YBiTe3 (R3m)
functional: r2SCAN
E_form: -0.96 eV per atom

Li3SbTe3 (R3m, no. 160)
functional: HSE06
net spin moment: 0.00 μ_B/atom

CuNb2O6 (P21/c, no. 14)
functional: r2SCAN
density: 5.55 g/cm³
decomposition energy ΔE_d (compound minus competing phases): 31 meV/atom
atomisation energy per atom: 6.14 eV per atom
lab value: CuNb2O6 (phase not stated): density 5.6 g/cm³

AlBN2 (P-4m2)
functional: PBEsol
unit-cell parameter a: 2.795 angstrom
c lattice constant: 4.125 angstrom
density: 3.391 g/cm³
mean NN distance: 1.692 angstrom